Formula & Space group & System & Functional & Remark & Result \\
\hline
Rb3MgBr5 & I4/mcm & - & HSE & - & calculated E$_{gap}$ 4.9 eV \\
Ta5Ge3 & I4/mcm & - & r²SCAN & - & average on-site harmonic force constant for tantalum 216 N/m; average on-site harmonic force constant for germanium 229 N/m \\
MgBeSn$_2$P$_4$ & I$\bar{4}$ & point defect Fe$_\text{Sn}$, site 2b at 0 0 0.5, in the growth that favours it most & r2SCAN with HSE06 band edges & - & ΔH$_f$ (E$_F$ = E$_{VBM}$ + E$_g$/2) 2.08 eV \\
tantalum nitride (10$\bar{1}$0) (P$\bar{6}$m2) covered by cubic TiRu(110) & - & - & r2SCAN+rVV10 & - & work of interfacial separation 3.66 J/m^2; shortest film–substrate distance 1.95 angstrom; contact potential difference V$_{CPD}$ -0.76 eV \\
CaGeF$_6$ & Fm$\bar{3}$m & mobile holes (h⁺) & HSE06 + spin-orbit coupling & The holes are so heavy that they may hop rather than move in bands, which the calculation assumes & 900 K Seebeck coefficient when doped to 1e+18 carriers per cubic centimeter 909 μV/K; 900 K Seebeck coefficient when doped to 1e+19 carriers per cubic centimeter 711 μV/K; 900 K Seebeck coefficient when doped to 1e+20 carriers per cubic centimeter 513 μV/K; 900 K Seebeck coefficient when doped to 1e+21 carriers per cubic centimeter 314 μV/K \\
Ba$_2$BiAsO$_6$ & Fm$\bar{3}$m & - & HSE & - & calculated E$_{gap}$ 2.6 eV \\
NbWPtCu & Pmm2 & at 16 GPa & r²SCAN & - & a 2.681 angstrom; b lattice parameter 4.397 angstrom; c 4.821 angstrom; mass density 15.65 g cm⁻³; average nearest-neighbour interatomic distance 2.676 angstrom; shortest Cu–neighbor distance in the first coordination shell 2.672 angstrom \\
Ge5C & P21 & - & GGA-PBEsol & - & lowest zone-centre optic mode frequency (negative when imaginary) 39.78 1/cm \\
C13H16O & Cc & - & r2SCAN+rVV10 & - & band gap pressure coefficient -114 meV/GPa; calculated band-gap deformation potential dE_g/d ln V 1.43 eV; calculated volume deformation potential of the minimum direct band gap 1.19 eV; bulk modulus of elasticity 12.6 GPa \\
tetragonal double perovskite Sr$_2$CaWO$_6$ & - & - & r²SCAN & - & energy above the convex hull 17 meV/atom; atomisation energy per atom 6.11 eV atom⁻¹; mass density 5.94 g cm⁻³; formation energy per atom including spin-orbit coupling -3.036 eV atom⁻¹ \\
HfZr$_2$O (010) surface & Pnna & - & r²SCAN & - & vacuum work function 4.1 eV \\
ordered ZnSn$_{0.5}$Ge$_{0.5}$N$_2$ & Pmn2$_1$ & electrons in the conduction band & HSE06 + spin-orbit coupling & - & 900 K Seebeck coefficient when doped to 1e+18 carriers per cubic centimeter -416 μV/K; 900 K Seebeck coefficient when doped to 1e+19 carriers per cubic centimeter -226 μV/K; 900 K Seebeck coefficient when doped to 1e+20 carriers per cubic centimeter -81 μV/K \\
Sr$_2$ScZn$_3$Sn$_4$ & P$\bar{4}$m2 & - & r²SCAN & - & heat of formation -0.5 eV atom⁻¹ \\
rhombohedral diantimony tritelluride & R$\bar{3}$m & point defect Te$_\text{i}$, in the growth that favours it most & r2SCAN+rVV10 with HSE06 band edges & - & formation energy (charge +2, Fermi level at VBM) 2.11 eV; formation energy (charge +1, Fermi level at VBM) 1.99 eV; formation energy (charge 0, Fermi level at VBM) 1.80 eV; formation energy (charge -2, Fermi level at VBM) 3.12 eV \\
Ba$_2$Pt$_6$SnAs & C2/m & - & r²SCAN & - & ρ × λ (worst axis) 46.7 ×10⁻¹⁶ Ω m² \\
Ti$_3$IrO (130) surface & Cmcm & - & r²SCAN & - & vacuum work function 4.0 eV \\
non-crystalline (Ta$_2$O$_5$)$_{0.59}$(Y$_2$O$_3$)$_{0.22}$(Al$_2$O$_3$)$_{0.19}$ & - & - & r2SCAN+rVV10 & a learned potential made the glass & average Born effective charge of Al 3.09 e; average Born effective charge of O -2.31 e; average Born effective charge of Ta 5.67 e; average Born effective charge of Y 4.06 e \\
monolayer cadmium chloride stacked on monolayer antimony triiodide & - & - & r2SCAN+rVV10 with HSE06 band edges & - & conduction-band offset (CdCl$_2$ minus SbI$_3$) 0.483 eV \\
CaSn$_2$S$_3$ & P2$_1$/m & - & r²SCAN & - & energy above the convex hull 66 meV/atom; atomisation energy per atom 3.99 eV atom⁻¹; mass density 4.12 g cm⁻³; formation energy per atom including spin-orbit coupling -1.072 eV atom⁻¹ \\
tetragonal germanium dioxide (110) covered by trigonal zirconium disulfide (0001) & - & - & r2SCAN+rVV10 & - & work of interfacial separation 0.29 J/m^2; shortest film–substrate distance 3.02 angstrom; interface dipole (ID) -0.02 eV \\
BaSiAs$_2$ & C2/c & - & r2SCAN+rVV10 & - & energy above the convex hull 0.0 meV/atom; atomisation energy per atom 4.12 eV atom⁻¹; mass density 4.85 g cm⁻³ \\
L12 Ni$_3$Pt & Pm$\bar{3}$m & - & phonons alone in PBEsol, with the spins held in order, at 300 K & - & electron-phonon resistivity ρ$_e$-ph at T = 300 K 3.70 μΩ-cm; phonon-limited electron mean free path at 300 K 34.2 nm \\
Mg$_3$PdGa & Pmmn & - & r²SCAN & - & elastic modulus c$_{11}$ 130 GPa; elastic modulus c$_{12}$ 30.7 GPa; elastic modulus c$_{13}$ 54.9 GPa; elastic modulus c$_{22}$ 92.8 GPa; elastic modulus c$_{23}$ 49.0 GPa; elastic modulus c$_{33}$ 116 GPa \\
SrMg$_2$N$_2$ & P$\bar{3}$m1 & -1% biaxial strain in the (0001) plane & GGA-PBEsol & without LO-TO splitting & highest Γ-point phonon frequency 490 1/cm \\